{"compound": "Ag2HgCl4", "space_group": "P2_1/m, monoclinic", "method": "r2SCAN", "E_f [eV/atom]": -0.7}
{"compound": "CsSeS", "space_group": "C2/c, monoclinic", "method": "r2SCAN+rVV10", "E_f [eV/atom]": -0.8}
{"compound": "KF", "space_group": "Fm-3m", "method": "PBEsol", "E_f [eV/atom]": -2.7, "observed": "formation enthalpy = -567.3 kJ/mol (298 K)"}
{"compound": "sodium auride (NaAu)", "space_group": "Pm-3m, cubic", "method": "r2SCAN", "E_f [eV/atom]": -0.3}
{"compound": "BaCa2Sb2", "space_group": "P-3m1, trigonal", "method": "LDA", "E_f [eV/atom]": -1.1}
{"compound": "TiOF2", "space_group": "P3121", "method": "r2SCAN+rVV10", "E_f [eV/atom]": -3.6}
{"compound": "Heusler Cu2MnSn", "method": "r2SCAN", "E_f [eV/atom]": 0.0}
{"compound": "ZrTi2Tc2", "space_group": "I4/mmm, tetragonal", "method": "LDA", "E_f [eV/atom]": -0.4}